DFT results

formula & symmetry & system & method & remark & result \\
\hline
rutile TiO2 & P42/mnm & Na on Ti's site & r2SCAN with HSE06 band edges & further charges may be stable & zero phonon line (electron capture at charge +1) 2.74 eV \\
ZnO2 & Pa-3 & F on O's site & r2SCAN with HSE06 band edges & further charges may be stable & zero phonon line (electron capture at charge 0) 3.26 eV; relaxation energy (electron capture at charge 0) 0.98 eV; mean phonon energy (electron capture at charge 0) 47 meV; lower bound on the Huang Rhys factor (electron capture at charge 0) 21.1; classical barrier to nonradiative capture (electron capture at charge 0) 1.32 eV; emission peak if radiative (electron capture at charge 0) 2.28 eV \\
roterbärite (PdCuBiSe₃) & - & interstitial selenium & r2SCAN with HSE06 band edges & - & zero phonon line (electron capture at charge +1) 0.56 eV; relaxation energy (electron capture at charge +1) 0.34 eV \\
InSiTe₃ & C2/m, No. 12 & antimony substitutional on tellurium, 8j site at (0.24, 0.17, 0.74) & r2SCAN+rVV10 with HSE06 band edges & - & zero phonon line (electron capture at charge 0) 0.67 eV; relaxation energy (electron capture at charge 0) 0.13 eV; mean phonon energy (electron capture at charge 0) 19 meV; lower bound on the Huang Rhys factor (electron capture at charge 0) 6.9; classical barrier to nonradiative capture (electron capture at charge 0) 0.54 eV; emission peak if radiative (electron capture at charge 0) 0.53 eV \\